When argutite (germanium dioxide) is calculated with r²SCAN, the heat of formation is -1.82 eV atom⁻¹. As measured, it has a formation enthalpy of -580 kJ/mol (tetragonal, 298 K). When LaPtSi3 [P4/nmm] is calculated with r²SCAN, the heat of formation is -0.82 eV atom⁻¹.